DFT results

PtNi3Ca2As4 (space group P-4m2) / DFT (r2SCAN) / minimum Ni–As interatomic distance: 2.32 angstrom / minimum Pt–As interatomic distance: 2.50 angstrom / minimum Ca–As interatomic distance: 3.14 angstrom
amorphous HfO2 with a HfY metal gate / DFT (r2SCAN) (remark: a learned potential made the glass) / workfunction of the detached gate metal: 3.00 eV / unrelaxed work of separation: 3.65 J/m2
Sm2ZnS2O14Te2 (space group P-1), evaluated at temperature T = 300 K / DFT (r2SCAN) / 100 × F_cubic/F_harmonic at classical thermal displacements: 13
C5H15NO7P2 (space group P-1) / r²SCAN+rVV10 / electron DOS effective mass: 1.2 m_0 / NC (300 K): 3.4e+19 cm^-3 / energy difference between the first and second conduction bands: 0.42 eV / effective mass of a hole (m*h): 13 m_0 / mdh*: 12 m_0 / effective DOS Nv (T = 300 K): 1.1e+21 cm^-3
WTa2B2 (space group P4/mbm) / DFT (r2SCAN) / number of electrons in occupied 5d states per Ta atom: 3.9 / occupied Ta 5d band center relative to the Fermi level: -3.59 eV / number of electrons in occupied 5d states per W atom: 4.9 / occupied W 5d band center relative to the Fermi level: -3.10 eV / number of electrons in occupied 2p states per B atom: 2.6 / occupied B 2p band center relative to the Fermi level: -4.33 eV
Sn5Ni3Sr2 (space group Ibam) / DFT (r2SCAN) / average Bader charge of Sr: 1.35 e / average Bader charge of Ni: -0.55 e / average Bader charge of Sn: -0.21 e
MoAl4 (space group I4/m), (110) surface, 9.3 Å film / hybrid DFT (HSE06) (remark: doubtful: it includes the strain energy of another functional's geometry) / surface energy per unit area: 1.7 J/m2
Er(OH)2Cl (space group P21/m), at 300 K / r²SCAN+rVV10 / cutoff frequency for 50% of the phonon heat transport in 100 nm grains: 74 cm⁻¹
MoHf3 (space group Immm) / DFT (r2SCAN) / single-crystal elastic constant C11: 221 GPa / single-crystal elastic constant C12: 91.4 GPa / single-crystal elastic constant C13: 83.4 GPa / single-crystal elastic constant C22: 205 GPa / single-crystal elastic constant C23: 82.9 GPa / single-crystal elastic constant C33: 201 GPa
CuPd4 (space group I4/mmm) / WC (remark: doubtful) / near-Fermi-level density of states (DOS, window half-width ≈ 0.2 eV): 1.761 states/eV per atom
Zr6AuGa (space group Pm-3) / DFT (r2SCAN) / single-crystal elastic constant C11: 216 GPa / single-crystal elastic constant C12: 61.5 GPa / single-crystal elastic constant C44: 49.3 GPa
CoNb2 (space group I4/mcm) / DFT (r2SCAN) / elastic shear modulus: 67.0 GPa / elastic modulus: 182 GPa / Poisson coefficient: 0.36 / ρ: 8.80 g cm⁻³ / bulk modulus (K): 210 GPa / universal anisotropy factor AU: 0.59